Calculated properties

When tennantite (Cu$_{12}$As$_{4}$S$_{13}$) is calculated with r²SCAN, the field gradient Vzz (As) is -17.1 ×10²¹ V/m², the field gradient's asymmetry (As) is 0.00, the quadrupole coupling size (As) is 129 MHz and the highest NQR line (As) is 64.5 MHz.

We ran r²SCAN on K4PaNb3O12 in Im-3m and found that its field gradient Vzz (K) is 1.39 ×10²¹ V/m², its field gradient's asymmetry (K) is 0.00, its quadrupole coupling size (K) is 2.02 MHz, its highest NQR line (K) is 1.01 MHz, its field gradient Vzz (Pa) is 0.00 ×10²¹ V/m² and its field gradient Vzz (Nb) is -9.61 ×10²¹ V/m².

We ran r²SCAN+rVV10 on K2PtCl6-type cesium hexachlorotechnetate(IV) and found that its field gradient Vzz (Cs) is 0.031 ×10²¹ V/m², its field gradient's asymmetry (Cs) is 0.00, its quadrupole coupling size (Cs) is 0.0026 MHz, its highest NQR line (Cs) is 0.0006 MHz, its field gradient Vzz (Tc) is 0.00 ×10²¹ V/m² and its field gradient Vzz (Cl) is 14.6 ×10²¹ V/m².

When BaScPuO$_{6}$ in P$\bar{3}$1c, #163 is calculated with r²SCAN+U, the field gradient Vzz (Ba) is -7.42 ×10²¹ V/m², the field gradient's asymmetry (Ba) is 0.00, the quadrupole coupling size (Ba) is 42.4 MHz, the highest NQR line (Ba) is 21.2 MHz, the field gradient Vzz (Sc) is 1.49 ×10²¹ V/m² and the field gradient's asymmetry (Sc) is 0.00.

We ran r²SCAN+rVV10 on CaEuPBr in R3m, #160 and found that its field gradient Vzz (Ca) is 1.75 ×10²¹ V/m², its field gradient's asymmetry (Ca) is 0.00, its quadrupole coupling size (Ca) is 1.73 MHz, its highest NQR line (Ca) is 0.371 MHz, its field gradient Vzz (Eu) is 6.09 ×10²¹ V/m² and its field gradient's asymmetry (Eu) is 0.00.

When TiMoRe in Cmcm, #63 is calculated with r²SCAN, the field gradient Vzz (Ti) is -1.38 ×10²¹ V/m², the field gradient's asymmetry (Ti) is 0.55, the quadrupole coupling size (Ti) is 8.21 MHz, the highest NQR line (Ti) is 1.70 MHz, the field gradient Vzz (Mo) is -0.83 ×10²¹ V/m² and the field gradient's asymmetry (Mo) is 0.37.

When Sr$_{2}$MnAlTe$_{5}$ in Cmc2$_{1}$, #36 is calculated with r²SCAN+rVV10, the field gradient Vzz (Mn) is 1.46 ×10²¹ V/m², the field gradient's asymmetry (Mn) is 0.15, the quadrupole coupling size (Mn) is 11.6 MHz, the highest NQR line (Mn) is 3.48 MHz, the field gradient Vzz (Al) is -0.93 ×10²¹ V/m² and the field gradient's asymmetry (Al) is 0.71.

We ran r²SCAN on PdAuAl in P$\bar{1}$, #2 and found that its field gradient Vzz (Pd) is -5.15 ×10²¹ V/m², its quadrupole coupling size (Pd) is 82.2 MHz, its highest NQR line (Pd) is 24.6 MHz, its field gradient Vzz (Al) is -1.78 ×10²¹ V/m² and its field gradient's asymmetry (Al) is 0.88.

When Ba$_{6}$SnTe$_{3}$I$_{2}$ in C2/m, #12 is calculated with r²SCAN+rVV10, the field gradient Vzz (Sn) is -2.75 ×10²¹ V/m², the field gradient's asymmetry (Sn) is 0.24, the field gradient Vzz (I) is 1.03 ×10²¹ V/m², the field gradient's asymmetry (I) is 0.14, the quadrupole coupling size (I) is 17.1 MHz and the highest NQR line (I) is 5.12 MHz.

We ran r²SCAN on Cs$_{2}$NaZrOF$_{5}$ in I4mm, #107 and found that its field gradient Vzz (O) is -3.78 ×10²¹ V/m², its field gradient's asymmetry (O) is 0.00, its quadrupole coupling size (O) is 2.34 MHz and its highest NQR line (O) is 0.702 MHz.

We ran r²SCAN+rVV10 on Tl$_{6}$O$_{2}$Se in P31m, #157 and found that its field gradient Vzz (O) is -1.36 ×10²¹ V/m², its field gradient's asymmetry (O) is 0.00, its quadrupole coupling size (O) is 0.839 MHz, its highest NQR line (O) is 0.252 MHz, its field gradient Vzz (Se) is -5.53 ×10²¹ V/m² and its field gradient's asymmetry (Se) is 0.00.

We ran r²SCAN+rVV10 on K$_{2}$MnCr$_{2}$Te$_{6}$ in C2/m, #12 and found that its field gradient Vzz (K) is -1.56 ×10²¹ V/m², its field gradient's asymmetry (K) is 0.00, its quadrupole coupling size (K) is 2.28 MHz, its highest NQR line (K) is 1.14 MHz, its field gradient Vzz (Mn) is 0.62 ×10²¹ V/m² and its field gradient's asymmetry (Mn) is 0.38.

When C$_{15}$H$_{13}$ClN$_{2}$O$_{3}$ in P$\bar{1}$, #2 is calculated with r²SCAN+rVV10, the field gradient Vzz (Cl) is -2.76 ×10²¹ V/m², the field gradient's asymmetry (Cl) is 0.46, the quadrupole coupling size (Cl) is 5.46 MHz and the highest NQR line (Cl) is 2.83 MHz.

We ran r²SCAN on CaPd$_{2}$P in Cmcm, #63 and found that its field gradient Vzz (Ca) is 2.52 ×10²¹ V/m², its field gradient's asymmetry (Ca) is 0.14, its quadrupole coupling size (Ca) is 2.49 MHz, its highest NQR line (Ca) is 0.532 MHz, its field gradient Vzz (P) is -2.61 ×10²¹ V/m² and its field gradient's asymmetry (P) is 0.46.

When Ba$_{2}$Ni$_{4}$Ga$_{3}$Si in P$\bar{4}$m2, #115 is calculated with r²SCAN, the field gradient Vzz (Ba) is -9.16 ×10²¹ V/m², the field gradient's asymmetry (Ba) is 0.13, the quadrupole coupling size (Ba) is 52.3 MHz, the highest NQR line (Ba) is 26.2 MHz, the field gradient Vzz (Si) is -2.15 ×10²¹ V/m² and the field gradient's asymmetry (Si) is 0.00.

We ran r²SCAN on MgAu$_{2}$(SO$_{4}$)$_{4}$ in Fdd2, #43 and found that its field gradient Vzz (Mg) is 0.42 ×10²¹ V/m², its field gradient's asymmetry (Mg) is 0.47, its quadrupole coupling size (Mg) is 2.00 MHz and its highest NQR line (Mg) is 0.577 MHz.

We ran r²SCAN+rVV10 on MgAs$_{2}$Te$_{4}$ in R$\bar{3}$m, #166 and found that its field gradient Vzz (Mg) is -0.22 ×10²¹ V/m², its field gradient's asymmetry (Mg) is 0.00, its quadrupole coupling size (Mg) is 1.07 MHz, its highest NQR line (Mg) is 0.322 MHz, its field gradient Vzz (As) is 0.31 ×10²¹ V/m² and its field gradient's asymmetry (As) is 0.00.

When Ba$_{2}$Ge$_{5}$Si$_{3}$O$_{18}$ in P$\bar{6}$, #174 is calculated with r²SCAN, the field gradient Vzz (Ba) is 15.7 ×10²¹ V/m², the field gradient's asymmetry (Ba) is 0.00, the quadrupole coupling size (Ba) is 89.4 MHz, the highest NQR line (Ba) is 44.7 MHz, the field gradient Vzz (Si) is 3.05 ×10²¹ V/m² and the field gradient's asymmetry (Si) is 0.46.

We ran r²SCAN+rVV10 on RbMgAcCl$_{6}$ in P$\bar{3}$1c, #163 and found that its field gradient Vzz (Rb) is -0.079 ×10²¹ V/m², its field gradient's asymmetry (Rb) is 0.00, its quadrupole coupling size (Rb) is 0.254 MHz, its highest NQR line (Rb) is 0.127 MHz, its field gradient Vzz (Mg) is -0.122 ×10²¹ V/m² and its field gradient's asymmetry (Mg) is 0.00.

We ran r²SCAN on Na$_{3}$YSc$_{2}$Se$_{6}$ in C2/m, #12 and found that its field gradient Vzz (Y) is 1.18 ×10²¹ V/m², its field gradient's asymmetry (Y) is 0.12, its field gradient Vzz (Sc) is -0.043 ×10²¹ V/m², its field gradient's asymmetry (Sc) is 0.32, its quadrupole coupling size (Sc) is 0.228 MHz and its highest NQR line (Sc) is 0.048 MHz.

We ran r²SCAN on Ca$_{2}$Mn$_{2}$C$_{2}$N in C2/m, #12 and found that its field gradient Vzz (Ca) is 2.62 ×10²¹ V/m², its field gradient's asymmetry (Ca) is 0.61, its quadrupole coupling size (Ca) is 2.58 MHz, its highest NQR line (Ca) is 0.531 MHz, its field gradient Vzz (Mn) is 4.06 ×10²¹ V/m² and its field gradient's asymmetry (Mn) is 0.33.

We ran r²SCAN on Y$_{5}$Sn$_{3}$C in P6$_{3}$/mcm, #193 and found that its field gradient Vzz (Sn) is 15.6 ×10²¹ V/m², its field gradient's asymmetry (Sn) is 0.55, its field gradient Vzz (C) is -1.06 ×10²¹ V/m² and its field gradient's asymmetry (C) is 0.00.

When CsYMo$_{2}$O$_{8}$ in P2/c, #13 is calculated with r²SCAN, the field gradient Vzz (Mo) is -8.02 ×10²¹ V/m², the field gradient's asymmetry (Mo) is 0.41, the quadrupole coupling size (Mo) is 4.27 MHz and the highest NQR line (Mo) is 1.24 MHz.

We ran r²SCAN on MgIr$_{2}$Si in P4/mmm, #123 and found that its field gradient Vzz (Mg) is -0.03 ×10²¹ V/m² and its field gradient's asymmetry (Si) is 0.00.